Calculated properties

| Compound | Space group | Method | Remark | Net magnetic moment [μB per formula unit] |
|---|---|---|---|---|
| rhombohedral TiAl₂NbCo₈ | R3m, No. 160 | GGA-PBEsol | another spin order may be lower | 5.61 |
| tetragonal AlHfBO₅ | P4/nmm, No. 129 | r²SCAN | - | 0.00 |
| cubic BaTiO₃ | - | r²SCAN | - | 0.00 |
| rhombohedral BaSr₂As | R3m, No. 160 | r2SCAN+rVV10 | - | 0.00 |
| orthorhombic K₂HfGeO₅ | Cmcm, No. 63 | r2SCAN+rVV10 | - | 0.00 |
| orthorhombic Li₂La₂Ge₃ | Cmcm, No. 63 | r²SCAN | - | 0.00 |
| wurtz-stannite Ag₂CdSiS₄ | - | HSE | - | 0.00 |
| orthorhombic NpTcB₄ | Cmmm, No. 65 | r²SCAN | the magnetic order is undecided | 0.00 |
| YGaMoO6 | P-31c | r²SCAN | - | 0.00 |
| B2 RhIn | - | r²SCAN | - | 0.00 |
| CsRuNb2S3 | Pm | r2SCAN+rVV10 | - | 0.00 |
| orthorhombic Y₃CdN | Imma, No. 74 | r²SCAN | - | 0.00 |
| Pt3AuBi8 | R-3 | r²SCAN | - | 0.00 |
| trigonal CuGeF₆ | P3̄, No. 147 | r²SCAN | doubtful | 0.39 |
| hexagonal MgTiNbB₆ | P6̄m2, No. 187 | r²SCAN | - | 0.00 |
| monoclinic Ca₂TiTaO₆ | C2/m, No. 12 | r2SCAN+U | - | 0.00 |
| trigonal CaMn₂N₂ | P3̄m1, No. 164 | r²SCAN | - | 0.00 |
| monoclinic La₂WO₅ | C2/m, No. 12 | r²SCAN | - | 0.00 |
| orthorhombic SrTa₈O₁₄ | Pbam, No. 55 | r²SCAN | - | 0.00 |
| rhombohedral KIrF₇ | R3, No. 146 | r²SCAN | - | 3.00 |
| rhombohedral Ga₂Ge₃N₄ | R3̄m, No. 166 | r²SCAN | - | 0.00 |
| SrPbBi2TiNb2O12 | I4mm | r2SCAN+rVV10 | - | 0.00 |
| tetragonal Hf₂PdSb₃ | P4̄m2, No. 115 | GGA-PBEsol | - | 0.00 |
| rhombohedral SnTe | R3m, No. 160 | r²SCAN | - | 0.00 |
| rhombohedral Ta₅Nb₃O₁₂ | R3, No. 146 | HSE | - | 0.00 |
| tetragonal FePdNi₆ | P4/mmm, No. 123 | GGA-PBEsol | - | 6.63 |
| Ti3O5 | Cmcm | GGA-PBE | - | 1.90 |
| monoclinic GeB₄O₇ | P2/c, No. 13 | r²SCAN | - | 0.00 |
| CrCoSi6P6 | P21 | GGA-PBE | another spin order may be lower | 3.00 |
| tetragonal Ac₄BiO₄Br | P4/mmm, No. 123 | r2SCANh | - | 0.00 |
| triclinic BiSi₂O₄ | P1̄, No. 2 | r²SCAN | - | 0.00 |
| rhombohedral Lu(H₂PO₂)₃ | R3̄, No. 148 | r²SCAN | - | 0.00 |